[DFT (PBEsol)] ordered Ba₀.₁₂₅Sr₀.₈₇₅Pb₂ [Pm]: cell volume V (24 atoms) = 789.3 Å³
[DFT (PBEsol)] Hg4TeS3 [P-43m]: cell volume V = 221.3 Å³, number of formula units Z = 1
[MACE-MPA-0 (machine-learned potential)] La2AlSi [Amm2]: cell volume V = 215.5 Å³, number of atoms in the cell = 8, volume per atom = 26.94 Å³
[r2SCAN+SOC] ordered W₀.₂Mo₀.₈ [C2/m]: cell volume V (10 atoms) = 157.0 Å³